{"formula": "La5Y2In", "sg": "Fmm2", "xc": "r2SCAN meta-GGA", "remark": "metallic, and in good metals electrons carry most of the heat", "bulk over shear modulus": 1.87, "longitudinal sound speed [km/s]": 3.11, "transverse sound speed [km/s]": 1.74, "mean sound speed [km/s]": 1.93, "Debye temperature [K]": 178, "minimum lattice thermal conductivity [W/(m K)]": 0.35}
{"formula": "GdBiO3", "sg": "R-3", "case": "Mössbauer hyperfine parameters of 155Gd", "xc": "r2SCAN meta-GGA", "isomer shift against a source in SmPd3 (Gd) [mm/s]": 0.49, "quadrupole coupling (Gd) [mm/s]": 3.07, "field gradient Vzz (Gd) [×10²¹ V/m²]": 6.98, "field gradient's asymmetry (Gd)": 0.00}
{"formula": "MgAl4O7(100)", "sg": "C2/c", "case": "top layer O, then Al, from the bulk band edges", "xc": "HSE06 hybrid DFT", "surface ionization energy [eV]": 8.74}
{"formula": "CeMg2Ni9(01-12)", "sg": "R-3m", "case": "top layer 3 Ni, then Mg", "xc": "r2SCAN meta-GGA", "outer atoms move out from slab middle (Ni) [Å]": -0.11}
{"formula": "Sc2RhAl3", "sg": "P63/mmc", "xc": "r2SCAN meta-GGA", "Curie temperature [K]": 28, "mean field temperature [K]": 45, "Curie Weiss temperature [K]": 45, "magnon bandwidth [meV]": 239}
{"formula": "Zn2InCr3S8", "sg": "R-3m", "xc": "r²SCAN and HSE06", "strongest infrared line [cm-1]": 317, "strongest infrared line's intensity [km/mol]": 1803, "total infrared intensity [km/mol]": 4234, "highest polar longitudinal frequency [cm-1]": 387}
{"formula": "Ta2Se", "sg": "P4/nmm", "xc": "r²SCAN+rVV10", "density of states within about 0.2 eV of the Fermi level [states/eV per atom]": 0.604}
{"formula": "Sc2Ru2Al", "sg": "Immm", "xc": "r2SCAN meta-GGA", "states at the Fermi level per eV per atom of its element (Sc 3d)": 0.38, "states at the Fermi level per eV per atom of its element (Ru 4d)": 0.83, "states at the Fermi level per eV per atom of its element (Al 3p)": 0.26}
{"formula": "BaCu2GeS4", "sg": "P3121", "case": "Ba vacancy", "xc": "r²SCAN with HSE06 band edges", "remark": "further charges may be stable", "unpaired electrons (charge -1)": 1, "unpaired electrons (charge -2)": 0.00}
{"formula": "ZrMoGeS6", "sg": "P3m1", "xc": "HSE06 hybrid DFT", "density of states within about 0.2 eV of the Fermi level [states/eV per atom]": 0.108}
{"formula": "vacancy-ordered double perovskite Cs2TeBr6", "sg": "Fm-3m", "xc": "DD-PBE0", "computed smallest direct gap [eV]": 3.680}
{"formula": "Ge3As4", "sg": "P-43m", "xc": "r2SCAN meta-GGA", "bulk over shear modulus": 1.55, "longitudinal sound speed [km/s]": 4.42, "transverse sound speed [km/s]": 2.60, "mean sound speed [km/s]": 2.88, "Debye temperature [K]": 300, "minimum lattice thermal conductivity [W/(m K)]": 0.66}
{"formula": "MgCd3STe3(11-20)", "sg": "R3m", "case": "6.7 Å thin film", "xc": "r2SCAN meta-GGA", "computed smallest direct gap [eV]": 2.123}
{"formula": "Sc3Ni2IrSn3", "sg": "P-62m", "xc": "r2SCAN meta-GGA", "formation energy [eV per atom]": -0.70}
{"formula": "Cu3Pd3Se8", "sg": "R-3m", "xc": "r2SCAN meta-GGA", "mean Bader charge (Cu) [e]": 0.50, "mean Bader charge (Pd) [e]": 0.34, "mean Bader charge (Se) [e]": -0.31}
{"formula": "Rb2GdInO4", "sg": "P-3m1", "xc": "r2SCAN meta-GGA", "mean spins with what they induce (Gd) [μB]": 7}
{"formula": "InAl2B2Sb4P", "sg": "Imm2", "case": "in the unit cell of InAl2B2Sb4As", "xc": "vdW-DF-C09", "remark": "doubtful", "mean electron effective mass [electron masses]": 0.19}
{"formula": "LaPdSbO6", "sg": "P312", "case": "Si incorporated on the Sb sublattice", "xc": "r²SCAN with HSE06 band edges", "remark": "further charges may be stable", "emission width at 300 K (electron capture at charge 0) [eV]": 0.41}
{"formula": "La3Ni3Zn", "sg": "Cmcm", "xc": "r2SCAN meta-GGA", "shear modulus [GPa]": 8, "Young's modulus [GPa]": 22}
{"formula": "Sr3NiRhO6", "sg": "R-3c", "xc": "r²SCAN+U", "quadrupole coupling size (Ni) [MHz]": 21.3, "highest NQR line (Ni) [MHz]": 10.9, "field gradient Vzz (Rh) [×10²¹ V/m²]": -15.2, "field gradient's asymmetry (Rh)": 0.25, "field gradient Vzz (O) [×10²¹ V/m²]": 6.86, "field gradient's asymmetry (O)": 0.91}
{"formula": "Eu2I3Br", "sg": "P3m1", "xc": "r²SCAN+rVV10", "hole mass (in the ab plane) [m_e]": 13}
{"formula": "AuN2Te", "sg": "P-1", "case": "negative charge carriers (e⁻)", "xc": "HSE06 + spin-orbit coupling", "Seebeck coefficient at 600 K (doping 1e+18 per cm³) [μV/K]": -700, "Seebeck coefficient at 600 K (doping 1e+19 per cm³) [μV/K]": -502, "Seebeck coefficient at 600 K (doping 1e+20 per cm³) [μV/K]": -305, "Seebeck coefficient at 600 K (doping 1e+21 per cm³) [μV/K]": -117}
{"formula": "Ag5Al2", "sg": "C2/m", "xc": "r2SCAN meta-GGA", "elastic constant (C44) [GPa]": 49.7, "elastic constant (C55) [GPa]": 25.1, "elastic constant (C66) [GPa]": 48.9, "elastic constant (C15) [GPa]": -24.5, "elastic constant (C25) [GPa]": 6.3, "elastic constant (C35) [GPa]": 16.8}
{"formula": "CeZnAsO", "sg": "P4/nmm", "xc": "r2SCAN meta-GGA", "spin polarisation of current [%]": 54}